DFT results

r2SCAN+rVV10 run on K3BAs2 in C2/c finished: elastic constant (C11) = 35.4 GPa, elastic constant (C12) = 12.0 GPa, elastic constant (C13) = 16.7 GPa, elastic constant (C22) = 31.2 GPa, elastic constant (C23) = 13.1 GPa, elastic constant (C33) = 33.8 GPa